At the HSE06 level, RbPbBi (space group Pnma) shows a computed E_gap of 1.10 eV.